Calculated properties

## orthorhombic Hf3Cu4Si4 (No. 71)
DFT (r2SCAN) results
volume: 14.5 Å³ per atom

## amorphous La2O3, Tl on La's site
hybrid DFT (HSE06) results
remark: this method missed its lab check; a learned potential made the glass
1σ site-to-site variation in the vertical trap level above EV, charge state change +1 to 0: 0.51 eV
1σ site-to-site variation in the vertical trap level above EV, charge state change 0 to -1: 0.21 eV
1σ site-to-site variation in the vertical trap level above EV, charge state change -1 to 0: 0.27 eV
1σ site-to-site variation in the vertical trap level above EV, charge state change -1 to -2: 0.32 eV
1σ site-to-site variation in the vertical trap level above EV, charge state change -2 to -1: 0.22 eV

## tetragonal Mn3FePt4 (No. 123)
PET-OMat-S (machine-learned potential) results
remark: not the ground state
formation energy: -0.33 eV atom⁻¹

## IrCoSi2 (Pmn21), on the lattice of IrPdSi2
DFT (r2SCAN) results
electronic density of states near the Fermi level (within about 0.2 eV): 0.754 states/eV per atom

## Ti3Rh5/4H-SiC(0001)
DFT (r2SCAN) results
areal energy density of the interface: 1.47 J/m²

## B2 VRu (No. 221), input structure in space group P4/mmm
mBEEF results
electronic density of states near the Fermi level (within about 0.2 eV): 1.551 states/eV per atom
mean carrier speed at the Fermi energy: 3.268 10⁵ m/s
energy relative to the CsCl-type phase: 0.00 meV per atom

## BaHfZr5Pb (Cmcm)
DFT (r2SCAN) results
formation energy: -0.12 eV atom⁻¹

## Ti6RhCu (Fmmm), Ag substituting for Cu, 1 in 4
hybrid DFT (HSE06) results
energy of substitution: 0.62 eV